Calculated properties

Cu9Mn3Nd2As7 (space group P-6) | r2SCAN | perceptual lightness L* 77 | redness (a*) 0.00 | b* value 3 | C* value in CIELAB color space 3